compound	space group	theory	result
YRu2GeSi	I4mm	DFT-PBEsol	unit cell volume (10 atoms) 167.6 Å³
SiCN2H5BrCl2	Pmm2	rev-vdW-DF2	unit cell volume 179.6 Å³; number of atoms in the cell 12; volume per atom 14.97 Å³